Computed values

YHfIn6 (P4/mmm)
functional: r2SCAN
bare conduction-electron plasma energy Ep: 5.26 eV
lowest plasmon excitation energy: 12.38 eV
plasmonic FOM (−Re ε/Im ε) at 633 nm: 0.33
solar absorptance at zero transmittance: 31 %
visible light transmittance of a 10 nm film: 16 %
hyperbolic window width: 0.00 eV

Te3Zr (P21/m, no. 11)
functional: r²SCAN+rVV10
compression modulus: 34 GPa

Ag4Mg4Sr3 (Immm, no. 71)
functional: r2SCAN
Sr-4d N(EF) per eV per Sr atom: 0.73
Ag-4d N(EF) per eV per Ag atom: 0.026

AuClI2Na4 (P-1, no. 2)
functional: r2SCAN
volume per atom: 28.9 Å³ per atom

MoW6 (C2/m), at 3 GPa
functional: EAM (force field)
volume per atom: 15.7 Å³ per atom

S3Sc4(010) surface (Cmmm, no. 65), terminated by Sc2S2 over Sc2S and, on the other side, terminated by Sc2S over Sc2S2
functional: r2SCAN
surface energy averaged over both terminations: 0.78 J/m²
mean tensile surface stress averaged over in-plane directions: 1.6 N/m

Gd16MnO40Si7 (P1, no. 1)
functional: r2SCAN
remark: the magnetic order is undecided
site magnetic moment (max.): 6.88 μ_B
net magnetization: 0.04 T
ferromagnetic stabilization energy relative to the lowest competing magnetic order: -2 meV per magnetic atom

α-TeO2 (P41212), O vacancy
functional: r²SCAN with HSE06 band edges
remark: further charges may be stable
transition level ε(+2/0) measured from the VBM: 1.86 eV
transition level ε(+2/0) measured down from the CBM: 2.29 eV

MgAu6Sn (P4/mmm)
functional: r2SCAN
bare conduction-electron plasma energy Ep: 6.75 eV
minimum Drude plasma frequency over polarization directions: 6.41 eV
plasmonic FOM (−Re ε/Im ε) at 633 nm: 1.2
solar absorptance at zero transmittance: 24 %
visible light transmittance of a 10 nm film: 32 %
hyperbolic window width: 0.00 eV

K2CuCl3 (Pnma)
functional: r²SCAN+rVV10
energy above the ground-state hull: 0.0 meV per atom
cohesive energy Ec: 3.39 eV per atom
density: 2.75 g cm⁻³

LuS(100)/ZnSnO3(11-20) interface
functional: r²SCAN+rVV10
d_min (film–substrate): 2.06 angstrom
interface dipole potential: -2.88 eV

K3Nb2O8Sc (P-3m1, no. 164)
functional: r²SCAN+SOC
valence-band spin splitting Δv: 0.00 meV
valence-band spin-splitting strength αv: 0.00 eV Å
conduction band spin-splitting energy: 0.00 meV
spin-splitting parameter α of the conduction band: 0.00 eV Å

C3Ho2Mo2 (C2/m, no. 12)
functional: r2SCAN
phonon energy at which the cumulative resistivity at 77 K reaches 50% of its total: 15 meV

Ca3N7P3 (P2/c, no. 13)
functional: r2SCAN
11 component of the elastic stiffness tensor in Voigt notation: 276 GPa
12 component of the elastic stiffness tensor in Voigt notation: 85.5 GPa
13 component of the elastic stiffness tensor in Voigt notation: 89.9 GPa
22 component of the elastic stiffness tensor in Voigt notation: 159 GPa
23 component of the elastic stiffness tensor in Voigt notation: 44.7 GPa
33 component of the elastic stiffness tensor in Voigt notation: 161 GPa

Ba5F2O4 (P-3m1, no. 164)
functional: HSE06
computed bandgap energy: 3.75 eV

MgSe4Tm2 (Fd-3m, no. 227)
functional: r²SCAN+rVV10
vibrational Helmholtz energy A_vib at 50 K: 26 meV per atom
vibrational Helmholtz energy A_vib at 100 K: 21 meV per atom
vibrational Helmholtz energy A_vib at 200 K: -2 meV per atom
vibrational Helmholtz energy A_vib at 298 K: -36 meV per atom
vibrational Helmholtz energy A_vib at 600 K: -184 meV per atom
vibrational Helmholtz energy A_vib at 1000 K: -439 meV per atom

SnSbAs (Imm2)
functional: r²SCAN+rVV10
hyperbolic window width: 0.65 eV
mean interband ε″ (800–2500 nm): 32

Ir3La10Os7Si10 (P-4m2, no. 115)
functional: r2SCAN
net magnetic moment μ: 0.00 μB per atom

LuSn2Zn (P4/nmm, no. 129)
functional: r2SCAN
phonon cutoff energy: 22 meV

O4VY (I41/amd, no. 141), [001]–[100] shear strain: +3%
functional: r2SCAN
softest optical mode frequency at q = 0 (negative if unstable): 92.02 1/cm

Ba2CF2N2 (P-3m1, no. 164)
functional: r2SCAN
strongest infrared line wavenumber: 2084 1/cm
absolute infrared intensity of the most intense band: 2285 km/mol
total infrared absorption intensity: 3777 km/mol
max. polar LO freq.: 2149 1/cm

As4Ca3Cu2Mg2 (P-3m1, no. 164)
functional: r2SCAN
vibrational Helmholtz energy A_vib at 50 K: 31 meV per atom
vibrational Helmholtz energy A_vib at 100 K: 28 meV per atom
vibrational Helmholtz energy A_vib at 200 K: 10 meV per atom
vibrational Helmholtz energy A_vib at 298 K: -19 meV per atom
vibrational Helmholtz energy A_vib at 600 K: -151 meV per atom
vibrational Helmholtz energy A_vib at 1000 K: -385 meV per atom

Pu2BrCl4 (R-3m)
functional: r²SCAN+rVV10
volume per atom: 28.8 Å³ per atom

Ba4Cu3O9Ti (Pm-3n, no. 223)
functional: r2SCAN
energy above the ground-state hull: 23 meV per atom
cohesive energy Ec: 5.24 eV per atom
density: 6.33 g cm⁻³